Sr2CaMg3 in P4/mmm was studied in r²SCAN, where its unscreened intraband plasma energy equals 4.82 eV, its lowest bare plasma energy over all polarisations equals 4.70 eV, its lowest plasmon energy equals 9.28 eV, its −Re(ε)/Im(ε) at a wavelength of 633 nm equals 0.42, its percentage of solar radiation absorbed by an opaque slab equals 33 % and its daylight transmission at 10 nm thickness equals 38 %.
Within r²SCAN, orthorhombic Y2IrSi3 in Fmmm, orthorhombic is found to have an unscreened intraband plasma energy of 2.57 eV, a lowest bare plasma energy over all polarisations of 2.23 eV, a lowest plasmon energy of 16.98 eV, a percentage of solar radiation absorbed by an opaque slab of 53 %, a daylight transmission at 10 nm thickness of 27 % and an energy width ΔE of the hyperbolic window of 0.00 eV.
Within r²SCAN, monoclinic Nb5W5Mo2 in C2/m, monoclinic is found to have an unscreened intraband plasma energy of 6.63 eV, a lowest bare plasma energy over all polarisations of 6.33 eV, a lowest plasmon energy of 10.71 eV, a −Re(ε)/Im(ε) at a wavelength of 633 nm of 0.14, a percentage of solar radiation absorbed by an opaque slab of 34 % and a daylight transmission at 10 nm thickness of 19 %.
Within r²SCAN, tetragonal BaPdPtGa2 in I-4m2, tetragonal is found to have an unscreened intraband plasma energy of 5.01 eV, a lowest bare plasma energy over all polarisations of 4.37 eV, a lowest plasmon energy of 11.62 eV, a −Re(ε)/Im(ε) at a wavelength of 633 nm of 0.81, a percentage of solar radiation absorbed by an opaque slab of 36 % and a daylight transmission at 10 nm thickness of 46 %.
rhombohedral Sc8Ge3Te4S in R-3m, rhombohedral was studied in r²SCAN, where its unscreened intraband plasma energy equals 3.07 eV, its lowest bare plasma energy over all polarisations equals 2.56 eV, its lowest plasmon energy equals 16.71 eV, its percentage of solar radiation absorbed by an opaque slab equals 59 %, its daylight transmission at 10 nm thickness equals 38 % and its energy width ΔE of the hyperbolic window equals 0.00 eV.
hexagonal Sc3Mg3Pd2Au in P-62m, hexagonal was studied in r²SCAN, where its unscreened intraband plasma energy equals 3.51 eV, its lowest bare plasma energy over all polarisations equals 2.67 eV, its lowest plasmon energy equals 10.55 eV, its −Re(ε)/Im(ε) at a wavelength of 633 nm equals 0.80, its percentage of solar radiation absorbed by an opaque slab equals 35 % and its daylight transmission at 10 nm thickness equals 35 %.
hexagonal FeNi in P6_3/mmc, hexagonal was studied in r²SCAN, where its unscreened intraband plasma energy equals 6.74 eV, its lowest bare plasma energy over all polarisations equals 6.24 eV, its lowest plasmon energy equals 9.77 eV, its −Re(ε)/Im(ε) at a wavelength of 633 nm equals 0.33, its percentage of solar radiation absorbed by an opaque slab equals 33 % and its daylight transmission at 10 nm thickness equals 21 %.
Within r²SCAN, monoclinic Ca3Ni4Cu2 in C2/m, monoclinic is found to have an unscreened intraband plasma energy of 3.49 eV, a lowest bare plasma energy over all polarisations of 2.99 eV, a lowest plasmon energy of 7.83 eV, a −Re(ε)/Im(ε) at a wavelength of 633 nm of 0.35, a percentage of solar radiation absorbed by an opaque slab of 42 % and a daylight transmission at 10 nm thickness of 34 %.
Within r²SCAN, LaCo3Sn2 in P63/mmc is found to have an unscreened intraband plasma energy of 2.70 eV, a lowest bare plasma energy over all polarisations of 1.96 eV, a lowest plasmon energy of 13.74 eV, a −Re(ε)/Im(ε) at a wavelength of 633 nm of 0.11, a percentage of solar radiation absorbed by an opaque slab of 44 % and a daylight transmission at 10 nm thickness of 32 %.
Within r²SCAN, La2Pd4Zn3Sn in P-4m2 is found to have an unscreened intraband plasma energy of 3.98 eV, a lowest bare plasma energy over all polarisations of 2.61 eV, a lowest plasmon energy of 11.20 eV, a −Re(ε)/Im(ε) at a wavelength of 633 nm of 0.61, a percentage of solar radiation absorbed by an opaque slab of 36 % and a daylight transmission at 10 nm thickness of 35 %.
Within r²SCAN, orthorhombic ScMoAl in Imma, orthorhombic is found to have an unscreened intraband plasma energy of 4.15 eV, a lowest bare plasma energy over all polarisations of 3.64 eV, a lowest plasmon energy of 17.22 eV, a −Re(ε)/Im(ε) at a wavelength of 633 nm of 0.13, a percentage of solar radiation absorbed by an opaque slab of 39 % and a daylight transmission at 10 nm thickness of 23 %.
cubic La3InC in Pm-3m, cubic was studied in r²SCAN, where its unscreened intraband plasma energy equals 2.10 eV, its lowest plasmon energy equals 7.35 eV, its −Re(ε)/Im(ε) at a wavelength of 633 nm equals 0.02, its percentage of solar radiation absorbed by an opaque slab equals 50 %, its daylight transmission at 10 nm thickness equals 30 % and its mean interband ε″ (800–2500 nm) equals 23.
monoclinic La2NiPt6Ge in C2/m, monoclinic was studied in r²SCAN, where its unscreened intraband plasma energy equals 2.94 eV, its lowest bare plasma energy over all polarisations equals 2.72 eV, its lowest plasmon energy equals 21.83 eV, its −Re(ε)/Im(ε) at a wavelength of 633 nm equals 0.02, its percentage of solar radiation absorbed by an opaque slab equals 42 % and its daylight transmission at 10 nm thickness equals 19 %.
hexagonal LiLaBi in P6_3/mmc, hexagonal was studied in r²SCAN+rVV10, where its unscreened intraband plasma energy equals 2.62 eV, its lowest bare plasma energy over all polarisations equals 2.22 eV, its lowest plasmon energy equals 12.79 eV, its percentage of solar radiation absorbed by an opaque slab equals 58 %, its daylight transmission at 10 nm thickness equals 31 % and its energy width ΔE of the hyperbolic window equals 0.00 eV.
Within r²SCAN, tetragonal Sr2MgRh4Sb3 in P-4m2, tetragonal is found to have an unscreened intraband plasma energy of 3.40 eV, a lowest bare plasma energy over all polarisations of 3.11 eV, a lowest plasmon energy of 13.73 eV, a −Re(ε)/Im(ε) at a wavelength of 633 nm of 0.07, a percentage of solar radiation absorbed by an opaque slab of 43 % and a daylight transmission at 10 nm thickness of 33 %.
orthorhombic BaAgIn2Ge in Imm2, orthorhombic was studied in r²SCAN, where its unscreened intraband plasma energy equals 3.79 eV, its lowest bare plasma energy over all polarisations equals 2.79 eV, its lowest plasmon energy equals 11.15 eV, its percentage of solar radiation absorbed by an opaque slab equals 45 %, its daylight transmission at 10 nm thickness equals 21 % and its energy width ΔE of the hyperbolic window equals 0.07 eV.
Within r²SCAN, La2Ru3Si in R-3m is found to have an unscreened intraband plasma energy of 3.44 eV, a lowest plasmon energy of 12.24 eV, a −Re(ε)/Im(ε) at a wavelength of 633 nm of 0.25, a percentage of solar radiation absorbed by an opaque slab of 39 %, a daylight transmission at 10 nm thickness of 21 % and an energy width ΔE of the hyperbolic window of 0.00 eV.
tetragonal TaPd3Pt4 in I4/mmm, tetragonal was studied in r²SCAN, where its unscreened intraband plasma energy equals 3.95 eV, its lowest bare plasma energy over all polarisations equals 2.92 eV, its −Re(ε)/Im(ε) at a wavelength of 633 nm equals 0.32, its percentage of solar radiation absorbed by an opaque slab equals 33 %, its daylight transmission at 10 nm thickness equals 17 % and its energy width ΔE of the hyperbolic window equals 0.00 eV.
orthorhombic Cs3GaTe4 in Imm2, orthorhombic was studied in r²SCAN+rVV10, where its unscreened intraband plasma energy equals 2.30 eV, its lowest bare plasma energy over all polarisations equals 0.33 eV, its lowest plasmon energy equals 8.95 eV, its percentage of solar radiation absorbed by an opaque slab equals 75 %, its daylight transmission at 10 nm thickness equals 86 % and its energy width ΔE of the hyperbolic window equals 1.05 eV.
orthorhombic PdRh2Te2 in Ibam, orthorhombic was studied in r²SCAN, where its unscreened intraband plasma energy equals 3.03 eV, its lowest bare plasma energy over all polarisations equals 2.66 eV, its lowest plasmon energy equals 18.65 eV, its −Re(ε)/Im(ε) at a wavelength of 633 nm equals 0.07, its percentage of solar radiation absorbed by an opaque slab equals 41 % and its daylight transmission at 10 nm thickness equals 22 %.
rhombohedral SrNiCuIn in R3m, rhombohedral was studied in r²SCAN, where its unscreened intraband plasma energy equals 5.34 eV, its lowest bare plasma energy over all polarisations equals 3.07 eV, its lowest plasmon energy equals 10.86 eV, its −Re(ε)/Im(ε) at a wavelength of 633 nm equals 0.48, its percentage of solar radiation absorbed by an opaque slab equals 39 % and its daylight transmission at 10 nm thickness equals 45 %.
Within r²SCAN, monoclinic Ca2Cu2Si in C2/c, monoclinic is found to have an unscreened intraband plasma energy of 2.08 eV, a lowest bare plasma energy over all polarisations of 1.52 eV, a lowest plasmon energy of 12.57 eV, a −Re(ε)/Im(ε) at a wavelength of 633 nm of 0.30, a percentage of solar radiation absorbed by an opaque slab of 42 % and a daylight transmission at 10 nm thickness of 30 %.
Within r²SCAN, Sr4Mg3Rh2 in C2/m is found to have an unscreened intraband plasma energy of 3.05 eV, a lowest bare plasma energy over all polarisations of 2.49 eV, a lowest plasmon energy of 7.14 eV, a −Re(ε)/Im(ε) at a wavelength of 633 nm of 0.52, a percentage of solar radiation absorbed by an opaque slab of 41 % and a daylight transmission at 10 nm thickness of 43 %.
Within r²SCAN, monoclinic La3Mg7Pd4 in C2/m, monoclinic is found to have an unscreened intraband plasma energy of 3.34 eV, a lowest bare plasma energy over all polarisations of 2.38 eV, a lowest plasmon energy of 11.21 eV, a −Re(ε)/Im(ε) at a wavelength of 633 nm of 0.72, a percentage of solar radiation absorbed by an opaque slab of 33 % and a daylight transmission at 10 nm thickness of 34 %.
Within r²SCAN, monoclinic Sr2AgGe2 in C2/m, monoclinic is found to have an unscreened intraband plasma energy of 2.55 eV, a lowest bare plasma energy over all polarisations of 1.55 eV, a lowest plasmon energy of 12.22 eV, a percentage of solar radiation absorbed by an opaque slab of 58 %, a daylight transmission at 10 nm thickness of 32 % and an energy width ΔE of the hyperbolic window of 0.05 eV.
Within r²SCAN, orthorhombic Pd8CuGe2 in Immm, orthorhombic is found to have an unscreened intraband plasma energy of 4.32 eV, a lowest bare plasma energy over all polarisations of 4.04 eV, a −Re(ε)/Im(ε) at a wavelength of 633 nm of 0.45, a percentage of solar radiation absorbed by an opaque slab of 35 %, a daylight transmission at 10 nm thickness of 25 % and an energy width ΔE of the hyperbolic window of 0.00 eV.
tetragonal YScPd14 in P4/mmm, tetragonal was studied in r²SCAN, where its unscreened intraband plasma energy equals 3.92 eV, its lowest bare plasma energy over all polarisations equals 3.39 eV, its lowest plasmon energy equals 8.47 eV, its −Re(ε)/Im(ε) at a wavelength of 633 nm equals 0.15, its percentage of solar radiation absorbed by an opaque slab equals 37 % and its daylight transmission at 10 nm thickness equals 24 %.
Within r²SCAN, Ag3Al4 in I4mm is found to have an unscreened intraband plasma energy of 7.54 eV, a lowest bare plasma energy over all polarisations of 5.91 eV, a lowest plasmon energy of 13.06 eV, a −Re(ε)/Im(ε) at a wavelength of 633 nm of 0.84, a percentage of solar radiation absorbed by an opaque slab of 19 % and a daylight transmission at 10 nm thickness of 13 %.
Within r²SCAN, tetragonal Y4AgGa3 in P4/mmm, tetragonal is found to have an unscreened intraband plasma energy of 3.15 eV, a lowest bare plasma energy over all polarisations of 3.01 eV, a lowest plasmon energy of 13.05 eV, a −Re(ε)/Im(ε) at a wavelength of 633 nm of 0.17, a percentage of solar radiation absorbed by an opaque slab of 43 % and a daylight transmission at 10 nm thickness of 23 %.
tetragonal CaIn2Ga in P4/mmm, tetragonal was studied in r²SCAN, where its unscreened intraband plasma energy equals 7.56 eV, its lowest bare plasma energy over all polarisations equals 7.45 eV, its lowest plasmon energy equals 12.02 eV, its −Re(ε)/Im(ε) at a wavelength of 633 nm equals 1.7, its percentage of solar radiation absorbed by an opaque slab equals 17 % and its daylight transmission at 10 nm thickness equals 21 %.
Ca3Ga2Sn2 in Immm was studied in r²SCAN, where its unscreened intraband plasma energy equals 2.71 eV, its lowest bare plasma energy over all polarisations equals 1.45 eV, its lowest plasmon energy equals 1.02 eV, its energy width of the transparent range above the plasmon equals 0.00 eV, its percentage of solar radiation absorbed by an opaque slab equals 55 % and its daylight transmission at 10 nm thickness equals 23 %.
Within r²SCAN, orthorhombic LaNi4Ga in Cmmm, orthorhombic is found to have an unscreened intraband plasma energy of 3.31 eV, a lowest bare plasma energy over all polarisations of 3.02 eV, a lowest plasmon energy of 14.03 eV, a −Re(ε)/Im(ε) at a wavelength of 633 nm of 0.36, a percentage of solar radiation absorbed by an opaque slab of 35 % and a daylight transmission at 10 nm thickness of 24 %.